FeCo5Pt4 (Amm2) was studied in PBEsol (remark: another spin order may be lower), where its magnetic moment equals 12.99 μB per formula unit. ThClF$_{3}$ (R$\bar{3}$m, No. 166) was studied in HSE06, where its magnetic moment equals 0.00 μB per formula unit. RbBeSb (Cmce) was studied in r2SCAN, where its magnetic moment equals 0.00 μB per formula unit. Within r2SCAN, PN$_{2}$H (phosphorus nitride imide) (C2, No. 5) is found to have a magnetic moment of 0.00 μB per formula unit. Zn$_{8}$TeSe$_{2}$S$_{5}$ (P$\bar{4}$2m, No. 111) was studied in r2SCAN, where its magnetic moment equals 0.00 μB per formula unit. Within r2SCAN, Rb$_{3}$AuO (rubidium auride oxide) (R$\bar{3}$c, No. 167) is found to have a magnetic moment of 0.00 μB per formula unit. Cs$_{3}$InPu$_{2}$Br$_{9}$ (C2/m, No. 12) was studied in r²SCAN+rVV10, where its magnetic moment equals 11.00 μB per formula unit. Within r2SCAN, Y$_{5}$In$_{3}$ (P6$_{3}$/mcm, No. 193) is found to have a magnetic moment of 0.00 μB per formula unit.